We ran r2SCAN with HSE06 band edges on In on Ta's site in wolframite InTaO4 [P2/c] (remark: further charges may be stable) and found that its number of unpaired electrons per defect of charge 0 is 2, its number of unpaired electrons per defect of charge -1 is 1 and its number of unpaired electrons per defect of charge -2 is 0.00.
When C12H10BiCl3N2 [P-1] is calculated with r2SCAN+rVV10, the volume per atom is 12.0 A^3/atom.
We ran DFT-HSE06 on Mg3Cu2In [P4/mmm] (remark: doubtful: this method may have relaxed the cell to another structure than the given one) and found that its lowest q = 0 optical phonon frequency ν_opt (minus sign if imaginary) is 66.49 cm-1.
We ran r2SCAN+rVV10 on ordered Na0.5Li0.5GeBr3 [C2/c] and found that its ΔH_f is -1.01 eV atom⁻¹.
We ran DFT-r2SCAN on the (20-21) surface of ScNb2B6 [P6/mmm] and found that its work function φ is 3.96 eV.
When K2ScSbTeS3 [Pm] is calculated with DFT-r2SCAN (remark: doubtful), the harmonic mean of the directional hole effective masses is 0.464 mₑ.
When neutral Va_Ta (8-fold site) in Ta3WRu2 [P4/mmm] (pure-element reservoirs, 24-atom supercell) is calculated with SevenNet-0 (machine-learned potential), the defect formation energy is 1.90 eV.
We ran DFT-r2SCAN on Hf5NbN6 [C2/m] and found that its ⟨q_Bader⟩(Hf) is 2.10 e, its ⟨q_Bader⟩(Nb) is 1.38 e and its ⟨q_Bader⟩(N) is -1.98 e.
We ran DFT-PBEsol on Sr_La in LaIrPdAs2 [P4/nmm] (1 out of 8) and found that its density of states within about 0.4 eV of the Fermi energy is 0.464 states/eV per atom.
When Rb2Ni(SeO4)2·6H2O(10-2) [P21/c] (outermost layer half a layer of H, subsurface half a layer of H and H) is calculated with r2SCAN+U, the local magnetic moment of the topmost Ni atoms is 1.73 Bohr magnetons.
We ran DFT-r2SCAN on MoNiAs2 [P63/mmc] and found that its electron occupation of the 4p subshell per arsenic atom is 3.5 and its centroid of the occupied As 4p PDOS (E_F = 0) is -4.61 eV.
When Y2Pd3AuGe4 [P-4m2] is calculated with DFT-r2SCAN, the electron occupation of the 4s subshell per germanium atom is 1.4, the centroid of the occupied Ge 4s PDOS (E_F = 0) is -9.11 eV, the electron occupation of the 4p subshell per germanium atom is 2.9 and the centroid of the occupied Ge 4p PDOS (E_F = 0) is -3.55 eV.
When a vertical SnSe/Bi2Te2Se heterostructure of monolayers is calculated with HSE06 with r2SCAN's spin-orbit shift (remark: unreliable, as it has next to no gap), the calculated energy gap of the top layer is 1.51 eV.
We ran DFT-r2SCAN on Y12Mn5C15 [P-62m] and found that its work of adhesion W_ad on Al(111) (r2SCAN) is 1.79 J/m^2.
When the (100) surface of SrMgB2O5 [P21/c] (ending in O over O and MgB) is calculated with DFT-r2SCAN, the calculated band gap energy at the crystal face is 4.90 eV.
We ran DFT (LDA) on MgWN2 [P63/mmc] (remark: doubtful) and found that its m_e* is 0.64 mₑ.
When AgAlSiTe2Se2 [C2] (C2 ordering, 100% unlike pairs) is calculated with r2SCANh, the calculated band gap is 2.60 eV.
When C15H14CoN2O4 [P-1] is calculated with r2SCAN+rVV10, the shear modulus of elasticity is 10.0 GPa, the Young's modulus of elasticity is 25.9 GPa, the Poisson's ratio is 0.30, the mass density is 1.69 g/cm^3, the B is 15.0 GPa and the universal elastic anisotropy (A_U) is 9.0.
We ran DFT-r2SCAN on Hf3VRu4 [P4/mmm] and found that its volume per atom is 16.0 A^3/atom.
When YCu2Ge [Cmcm] is calculated with DFT-r2SCAN, the real permittivity ε′ at 633 nm is 5.9 and the imaginary relative permittivity (2nk) at 633 nm is 21.
When Ti3RhC [Imma] is calculated with DFT-r2SCAN, the DOS at the Fermi level is 0.67 per eV per atom.
We ran DFT-r2SCAN on YCo2As2 [I4/mmm] and found that its ⟨q_Bader⟩(Y) is 1.72 e, its ⟨q_Bader⟩(Co) is -0.08 e and its ⟨q_Bader⟩(As) is -0.78 e.
We ran r2SCAN with HSE06 band edges on N_O in Al2Si2O7 [C2/c] (frac. coords [0.22, 0.27, 0.37], Wyckoff symbol 8f) (remark: further charges may be stable) and found that its transition level ε(0/-1) measured from the VBM is 2.98 eV and its transition level ε(0/-1) measured down from the CBM is 4.21 eV.
We ran WC on neutral O_i in BaCaLa2Rh [P4/mmm] (pure-element reservoirs, 30-atom supercell) (remark: doubtful: it includes the strain energy of another functional's geometry) and found that its defect formation energy is -5.36 eV.